DFT results

Q: What does EAM (force field) give for Cu7Au2 (space group P-31m)?
A: The cell volume V (Z = 1) is 118.7 Å³ and the volume per atom is 13.19 Å³.

Q: What does DFT-PBE give for AuAgTe4 (space group P2/c)?
A: The unit cell volume is 351.5 Å³ and the number of atoms in the cell is 12.

Q: What does DFT-PBE give for InGaAl2N4 (space group P-42m)?
A: The cell volume is 97.12 Å³ and the number of atoms in the cell is 8.

Q: What does r²SCAN+rVV10 give for parkerite (Ni3Bi2S2)?
A: The cell volume (28 atoms) is 504.6 Å³ and the volume per atom is 18.02 Å³.

Task: estimate the r²SCAN+rVV10 result for MnSn2F6 (space group Fmm2).
Answer: cell volume (36 atoms) 521.3 Å³

Task: estimate the r²SCAN+rVV10 result for K2AuAs (space group Cmcm).
Answer: volume of the conventional unit cell 457.8 Å³ and number of atoms in the cell 16

Q: What does DFT (r2SCAN) give for BaY2Ag3 (space group P4/mmm)?
A: The volume of the unit cell is 159.7 Å³ and the number of atoms in the cell is 6.

Q: What does MACE-MPA-0 (machine-learned potential) give for ScAl2N3 (space group P-6m2)?
A: The conventional cell volume is 133.5 Å³ and the number of formula units Z is 2.

Q: What does DFT (r2SCAN) give for Ba3RuP3 (space group P-1)?
A: The unit-cell volume (14 atoms) is 416.2 Å³ and the volume per atom is 29.73 Å³.

Task: estimate the DFT (r2SCAN) result for Cu6GaSn (space group P-6m2).
Answer: unit-cell volume (8 atoms) 105.0 Å³

Task: estimate the DFT-PBEsol result for Fe2ZrSi2 (space group I4/mmm).
Answer: unit cell volume 135.1 Å³ and number of atoms in the cell 10

Task: estimate the PBE+D3 result for wurtzite ZnO (space group P6_3mc).
Answer: volume of the unit cell 49.32 Å³, number of atoms in the cell 4 and volume per atom 12.33 Å³

Q: What does DFT-PBEsol give for TiVSi4 (space group F222)?
A: The conventional cell volume (24 atoms) is 313.9 Å³.

Q: What does DFT-PBE give for AuGaTe2 (space group C2/m)?
A: The volume of the conventional unit cell (8 atoms) is 199.1 Å³ and the volume per atom is 24.89 Å³.

Q: What does mBEEF give for LaCuAl3 (space group I4mm)?
A: The cell volume V is 193.4 Å³, the number of atoms in the cell is 10 and the volume per atom is 19.34 Å³.

Task: estimate the DFT-PBEsol result for Cd3Zn3S4Se2 (space group C2/m).
Answer: cell volume 454.6 Å³ and number of atoms in the cell 24

Q: What does DFT (r2SCAN) give for SrO2 (space group C2)?
A: The unit cell volume (30 atoms) is 449.7 Å³.

Task: estimate the DFT-PBEsol result for Ge4SnTe5 (space group R-3m).
Answer: unit cell volume (hexagonal axes) 801.8 Å³ and number of formula units Z 3

Task: estimate the DFT (LDA) result for HgF2 (space group Fm-3m).
Answer: unit cell volume 162.8 Å³, number of atoms in the cell 12 and volume per atom 13.57 Å³

Task: estimate the r²SCAN+rVV10 result for Sc2BiSb (space group P4/mmm).
Answer: unit cell volume 103.8 Å³, number of atoms in the cell 4 and volume per atom 25.95 Å³

Task: estimate the r²SCAN+U result for Li2Ti2(PO4)3 (space group Pbcn).
Answer: cell volume (76 atoms) 902.1 Å³

Task: estimate the DFT (r2SCAN) result for fcc Ag.
Answer: volume of the unit cell 69.09 Å³, number of atoms in the cell 4 and volume per atom 17.27 Å³

Task: estimate the r²SCAN0 result for cubic Na2WO4.
Answer: unit cell volume (56 atoms) 741.4 Å³

Q: What does SevenNet-l3i5 (machine-learned potential) give for EuPtGe3 (space group I4mm)?
A: The conventional cell volume is 207.3 Å³ and the number of atoms in the cell is 10.

Q: What does AM05 give for Ge2SeTe (space group P4/mmm)?
A: The unit-cell volume is 95.26 Å³ and the number of formula units Z is 1.

Q: What does SevenNet-l3i5 (machine-learned potential) give for Ba3GeO5 (space group I4/mcm)?
A: The unit cell volume (Z = 4) is 650.2 Å³ and the volume per atom is 18.06 Å³.

Task: estimate the r²SCANh result for Ca15Sc(BO3)(SeO3)15 (space group P1).
Answer: unit cell volume 1109 Å³, number of formula units Z 1 and volume per atom 13.86 Å³

Q: What does hybrid DFT (HSE06) give for Y2CuGa (space group Fm-3m)?
A: The unit cell volume (Z = 4) is 356.7 Å³.

Task: estimate the DFT (r2SCAN) result for alpha-Sr2GeN2.
Answer: unit-cell volume (Z = 8) 746.0 Å³ and volume per atom 18.65 Å³

Q: What does HSE06+D3 give for BSF (space group Amm2)?
A: The unit cell volume (Z = 2) is 110.1 Å³.

Q: What does WC give for Rb3SbBr6 (space group Fm-3m)?
A: The unit cell volume (Z = 4) is 1628 Å³.

Q: What does AM05 give for NaBeP (space group P-6m2)?
A: The unit cell volume (3 atoms) is 52.17 Å³.